Ba3YMg4 in P4/mmm by DFT (r2SCAN) => intraband plasma frequency 3.08 eV, Fermi-surface rms average of vF 4.40 ×10⁵ m/s, product of electrical resistivity ρ and carrier mean free path λ 23.6 ×10⁻¹⁶ Ω m², minimum unscreened plasma frequency 2.28 eV, maximum Drude plasma frequency 3.41 eV, ρλ product along the best axis 19.2 ×10⁻¹⁶ Ω m²
B1 magnesium oxide, O self-interstitial by r2SCAN with HSE06 band edges (remark: further charges may be stable) => donor level (+/0) above Ev 0.87 eV, donor level (+/0) below Ec 5.67 eV, transition level (0/2−) above Ev 5.02 eV, transition level (0/2−) below Ec 1.52 eV
PdTiO2 in I-4 by r2SCAN+U => cell volume per atom 11.3 A^3/atom
Ti6Nb5Pd in Immm by DFT (r2SCAN) (remark: The state that began with all its spins parallel has lost its moments, and lies 1.5 meV per spin above this order in r2SCAN, which is far less than parallel spins do in the model. So its spins don't follow the model, and none of these values can be relied on) => Curie-Weiss temperature θCW -28 K, bandwidth of spin-wave excitations 117 meV, spin-wave velocity along the fastest direction 24 km s⁻¹
ZrNiRhZn in I-4m2 by DFT (r2SCAN) => intraband plasma frequency 4.60 eV, Fermi-surface rms average of vF 5.93 ×10⁵ m/s, product of electrical resistivity ρ and carrier mean free path λ 14.0 ×10⁻¹⁶ Ω m², minimum unscreened plasma frequency 2.69 eV, maximum Drude plasma frequency 7.00 eV, ρλ product along the best axis 5.98 ×10⁻¹⁶ Ω m²
RhNiAl2 in Pmma by hybrid DFT (HSE06) (remark: doubtful: it includes the strain energy of another functional's geometry) => E − E(P4/mmm) 2.29 meV/atom
YCo2SiP in I4mm by DFT (r2SCAN) => perceptual lightness L* 68, CIE 1976 a* coordinate 2, color parameter b* 0.00, C* value in CIELAB color space 2
YGa2(11-20) with a Zr2Si(211) overlayer by r2SCAN+rVV10 => work of separation per unit area 2.88 J/m², minimum interfacial distance 2.62 Å, work function of Zr2Si minus that of YGa2 -0.37 eV
BeCdSn2As4(100) slab in I-4, 5.8 Å thick film by hybrid DFT (HSE06) => mean nearest-neighbor separation 2.415 Å, z_max − z_min of the slab's atomic positions 5.433 Å, shortest nearest-neighbor distance 2.209 Å
antiperovskite Mn3PdN by DFT (r2SCAN) => optical dielectric constant (real part, 633 nm) 3.9, imaginary dielectric function ε2(633 nm) 16
La6AsO12 in R-3 by DFT (r2SCAN) => incompressibility 122 GPa
NaTaOCl4 in C2/m by HSE06+D3 => theoretical smallest direct gap 4.256 eV
Mg5Ag4 in I4/mmm by DFT (r2SCAN) => optical dielectric constant (real part, 633 nm) -11, imaginary dielectric function ε2(633 nm) 18
MgCaZn3Se5 in Imm2 by hybrid DFT (HSE06) => theoretical energy band gap 2.60 eV
Cd3Zn2Se2Te3 in R3m, (0001) in-plane biaxial strain of -1.5% by Stillinger-Weber (force field) => cell volume per atom 28.6 A^3/atom
LaZnFeTiO6 in Pc by r2SCAN+U => shear elastic modulus 56.0 GPa, modulus of elasticity 148 GPa, Poisson ratio (ν) 0.32, density ρ 5.54 g cm⁻³, inverse volume compressibility 120 GPa, universal elastic anisotropy index 1.6
Sb3AsS6 in Pmc2_1, p-type transport by HSE06+SOC => 900 K Seebeck coefficient when doped to 1e+18 carriers per cubic centimeter 740 μV K⁻¹, 900 K Seebeck coefficient when doped to 1e+19 carriers per cubic centimeter 546 μV K⁻¹, 900 K Seebeck coefficient when doped to 1e+20 carriers per cubic centimeter 349 μV K⁻¹, 900 K Seebeck coefficient when doped to 1e+21 carriers per cubic centimeter 163 μV K⁻¹
BaBi in P-6m2 by PET-OMAD-S (machine-learned potential) => Hill shear modulus 13.94 GPa, Young's modulus (Voigt–Reuss–Hill average) 35.46 GPa, c11 41.41 GPa, c12 23.24 GPa, c13 11.71 GPa, c33 57.03 GPa
Ba2CuScO4 in P4/mmm, at 300 K by DFT (r2SCAN) => lattice thermal conductivity (kL) 4.1 W/m·K, phonon thermal conductivity of the isotopically pure crystal 4.1 W/m·K, lattice thermal conductivity at a grain size of 100 nm 3.1 W/m·K, lattice thermal diffusivity αL 2.0 mm²/s, isochoric volumetric heat capacity 2.07 MJ/(m³ K), mode-heat-capacity-weighted average anharmonic linewidth as a percentage of frequency 3.8
Gd2OsIrP2O2 in P-4m2 by DFT (r2SCAN) => unscreened intraband plasma energy 2.97 eV, minimum unscreened ħω_p over polarizations 0.55 eV, ħω of the lowest plasmon 0.91 eV, width of the transparency window above the plasmon 0.16 eV, solar absorptance αs (opaque) 62 %, VLT (10 nm film) 29 %
Mg4GaSn in C2/m by DFT (r2SCAN) => intraband plasma frequency 7.35 eV, Fermi-surface rms average of vF 10.6 ×10⁵ m/s, product of electrical resistivity ρ and carrier mean free path λ 10.4 ×10⁻¹⁶ Ω m², minimum unscreened plasma frequency 7.07 eV, maximum Drude plasma frequency 7.67 eV, ρλ product along the best axis 9.72 ×10⁻¹⁶ Ω m²
Ge3Ga3Sb3Se2S in P31m by r2SCAN+D3(BJ)-ATM (remark: doubtful) => static dielectric constant ε0 11.9
a-Se40S23Sb21Ge16 by r2SCAN+rVV10 (remark: a learned potential made the glass; its conductivities tend to be high) => Cahill-Pohl lower limit to the thermal conductivity at 300 K 0.28 W/m·K, glass-limit thermal conductivity from Cahill's formula for T ≫ ΘD 0.28 W/m·K, longitudinal sound velocity 2.33 km s⁻¹, transverse sound speed cT 1.26 km s⁻¹
Th2S5 in Pbcn, As on S's site, site 8d at 0.1 0.4 0.15 by DD-RSH-CAM (remark: further charges may be stable) => transition level (3+/0) above Ev 0.53 eV, transition level (3+/0) below Ec 2.27 eV, acceptor level (0/−) above Ev 0.68 eV, acceptor level (0/−) below Ec 2.12 eV